Formula  Space group  Functional  Result
GaOBr  Pmmn  r²SCAN  unit cell volume 109.4 Å³; number of formula units Z 2; volume per atom 18.24 Å³
CaPtN  P42/mmc, No. 131  optB86b-vdW  conventional cell volume (Z = 2) 100.4 Å³; volume per atom 16.73 Å³
BaReO3  Pm-3m, No. 221  GGA-PBE  unit cell volume (5 atoms) 66.29 Å³
BiTeI  P63mc, No. 186  r2SCAN+D4  cell volume (Z = 2) 234.3 Å³; volume per atom 39.04 Å³
YPb2TaO6  P4/mmm, No. 123  SevenNet-0 (machine-learned potential)  unit cell volume (10 atoms) 151.3 Å³
RuCoAl  Cmcm, No. 63  GGA-PBEsol  unit-cell volume 150.0 Å³; number of atoms in the cell 12
MgZnO2  P-6m2  GGA-PBE  unit cell volume 46.37 Å³; number of atoms in the cell 4
LaMoN3  Ama2, No. 40  LDA  cell volume 309.7 Å³; number of atoms in the cell 20
Ti4AlBi2  I4/mcm, No. 140  r²SCAN  unit-cell volume (Z = 4) 571.2 Å³
IrNi  Pmmn, No. 59  BEEF-vdW  volume of the conventional unit cell 51.88 Å³; number of formula units Z 2; volume per atom 12.97 Å³
WTc2Ga  Fm-3m, No. 225  r2SCAN+rVV10  volume of the conventional unit cell (Z = 4) 231.5 Å³; volume per atom 14.47 Å³
Hf3Zr2Si4  P21/c, No. 14  r²SCAN  conventional cell volume (Z = 2) 323.5 Å³
CoPdPt6Ni6  Cm, No. 8  EAM (force field)  unit-cell volume (28 atoms) 362.5 Å³
ZrP5  Cmcm  LDA  cell volume V (Z = 4) 386.6 Å³; volume per atom 16.11 Å³
Li2AcAlSe3S  Cm, No. 8  SCAN+rVV10  unit cell volume 365.7 Å³; number of atoms in the cell 16
NiMoH6  R-3m  GGA-PBEsol  unit cell volume (hexagonal axes) 134.1 Å³; number of atoms in the cell 24
ZrSi5C6  R3, No. 146  LDA  unit-cell volume (hexagonal axes) 393.7 Å³; number of formula units Z 3; volume per atom 10.94 Å³
KOCN  Ima2, No. 46  r2SCAN+rVV10  unit-cell volume 246.7 Å³; number of atoms in the cell 16
Hf2Sn2S7Se  Cm, No. 8  r²SCAN  volume of the conventional unit cell (24 atoms) 572.4 Å³; volume per atom 23.85 Å³
Ni  Fm-3m  PET-OMat-S (machine-learned potential)  unit cell volume (4 atoms) 43.06 Å³
K2InBr4Cl  I4mm, No. 107  HSE  volume of the unit cell (Z = 2) 595.9 Å³
ZrNiCuAl  F-43m, No. 216  GGA-PBEsol  cell volume 228.0 Å³; number of formula units Z 4; volume per atom 14.25 Å³
SrAl2S4  I422  PET-OMat-S (machine-learned potential)  cell volume V 336.5 Å³; number of formula units Z 2; volume per atom 24.04 Å³
K2OsO4  I4/mmm, No. 139  r²SCAN  conventional cell volume (14 atoms) 199.8 Å³
MgInIBrCl  Pmmm, No. 47  MACE-MPA-0 (machine-learned potential)  unit cell volume 155.5 Å³; number of atoms in the cell 5; volume per atom 31.09 Å³
VMoC  I-4m2, No. 119  PET-MAD-S 1.6 (machine-learned potential)  unit cell volume 142.4 Å³; number of atoms in the cell 12
B2NP  P-6m2, No. 187  rVV10  volume of the conventional unit cell (4 atoms) 50.91 Å³
WCoBe  Imma, No. 74  r²SCAN  unit-cell volume 135.0 Å³; number of atoms in the cell 12; volume per atom 11.25 Å³
Hf3Ir5B2  P4/mbm, No. 127  GGA-PBEsol  cell volume V (Z = 2) 284.0 Å³
Ca6SeTe2S3  C2  SOGGA11  volume of the unit cell (Z = 2) 654.5 Å³
Rb3K3PuI8  R-3m, No. 166  r2SCAN+U  unit-cell volume (hexagonal axes) 2253 Å³; number of formula units Z 3
Co2PdAl3  P4/mmm, No. 123  HSE  cell volume V 72.98 Å³; number of atoms in the cell 6